{"formula": "Ca1 In3 Mg1", "sg": "I-4m2", "xc": "DFT (r2SCAN)", "states at the Fermi level [per eV per atom]": 0.22}
{"formula": "Ca1 La3 Si8", "sg": "P-4m2", "xc": "DFT (r2SCAN)", "states at the Fermi level [per eV per atom]": 0.38}
{"formula": "Ba1 Pt2 Sb2", "sg": "C2/m", "xc": "r2SCAN+rVV10", "states at the Fermi level [per eV per atom]": 0.49}
{"formula": "Pt5GeSi", "sg": "P4/mmm", "xc": "DFT (r2SCAN)", "states at the Fermi level [per eV per atom]": 0.12}
{"formula": "Au1 In5 Sr2", "sg": "Cmcm", "xc": "DFT (r2SCAN)", "states at the Fermi level [per eV per atom]": 0.37}
{"formula": "Ni3 Pt1", "sg": "P4/mmm", "xc": "DFT (r2SCAN)", "states at the Fermi level [per eV per atom]": 1.34}
{"formula": "Ba3 Mg1 O9 Rh2", "sg": "P6_3/mmc", "xc": "DFT (r2SCAN)", "states at the Fermi level [per eV per atom]": 0.26}
{"formula": "La8P3Se4S", "sg": "R-3m", "xc": "r2SCAN+rVV10", "states at the Fermi level [per eV per atom]": 0.35}
{"formula": "Al8 Rh2 Zn1", "sg": "C2/m", "xc": "DFT (r2SCAN)", "states at the Fermi level [per eV per atom]": 0.21}
{"formula": "Ag2 Ga5 Mg4", "sg": "P2/m", "xc": "DFT (r2SCAN)", "states at the Fermi level [per eV per atom]": 0.32}
{"formula": "Li4 Pd3", "sg": "I4/mmm", "xc": "DFT (r2SCAN)", "states at the Fermi level [per eV per atom]": 0.22}
{"formula": "Ga6 Yb1", "sg": "P4/nbm", "xc": "DFT (r2SCAN)", "states at the Fermi level [per eV per atom]": 0.32}
{"formula": "Ca4 Si1 Zn3", "sg": "Pmm2", "xc": "DFT (r2SCAN)", "states at the Fermi level [per eV per atom]": 0.55}
{"formula": "Cr1 In3 S8 Zr3", "sg": "P2_1/m", "xc": "DFT (r2SCAN)", "states at the Fermi level [per eV per atom]": 0.45}
{"formula": "Cu1 Th2", "sg": "I4/mcm", "xc": "DFT (r2SCAN)", "states at the Fermi level [per eV per atom]": 1.10}
{"formula": "Au4 Hf1 Y1", "sg": "P4/mmm", "xc": "DFT (r2SCAN)", "states at the Fermi level [per eV per atom]": 0.25}
{"formula": "Al4 Au1 Y1", "sg": "Cmcm", "xc": "DFT (r2SCAN)", "states at the Fermi level [per eV per atom]": 0.27}
{"formula": "O1 Ti3", "sg": "Cmmm", "xc": "DFT (r2SCAN)", "states at the Fermi level [per eV per atom]": 0.51}
{"formula": "Sr2IrPd3Sn4", "sg": "P-4m2", "xc": "DFT (r2SCAN)", "states at the Fermi level [per eV per atom]": 0.51}
{"formula": "Co1 Ni1 V1 Zn1", "sg": "F-43m", "xc": "DFT (r2SCAN)", "states at the Fermi level [per eV per atom]": 0.26}
{"formula": "P5 Pd5 Sr4", "sg": "Cmcm", "xc": "DFT (r2SCAN)", "states at the Fermi level [per eV per atom]": 0.35}
{"formula": "YCo4Zn8", "sg": "I4/mmm", "xc": "DFT (r2SCAN)", "states at the Fermi level [per eV per atom]": 0.39}
{"formula": "Cu1 Pd12 Zn3", "sg": "P4/mmm", "xc": "DFT (r2SCAN)", "states at the Fermi level [per eV per atom]": 1.00}
{"formula": "Cu6 Mg2 P5", "sg": "I4/mmm", "xc": "DFT (r2SCAN)", "states at the Fermi level [per eV per atom]": 0.23}
{"formula": "LiV2B6", "sg": "P6/mmm", "xc": "DFT (r2SCAN)", "states at the Fermi level [per eV per atom]": 0.28}
{"formula": "Co2 Fe1 N1 Ni1", "sg": "P4/mmm", "xc": "DFT (r2SCAN)", "states at the Fermi level [per eV per atom]": 0.66}
{"formula": "PrRhSn", "sg": "P-62m", "xc": "DFT (r2SCAN)", "states at the Fermi level [per eV per atom]": 0.79}
{"formula": "Ni5 Si4 Sr2", "sg": "C2/m", "xc": "DFT (r2SCAN)", "states at the Fermi level [per eV per atom]": 0.48}
{"formula": "Ir6 Ti1 W1", "sg": "P4/mmm", "xc": "DFT (r2SCAN)", "states at the Fermi level [per eV per atom]": 0.28}
{"formula": "Ga1 Rh2 Ta1", "sg": "I4/mmm", "xc": "DFT (r2SCAN)", "states at the Fermi level [per eV per atom]": 0.28}
{"formula": "Ag1 Au2 Mn1", "sg": "Fm-3m", "xc": "DFT (r2SCAN)", "states at the Fermi level [per eV per atom]": 0.30}
{"formula": "In2 La8 Ru1", "sg": "C2/m", "xc": "DFT (r2SCAN)", "states at the Fermi level [per eV per atom]": 0.89}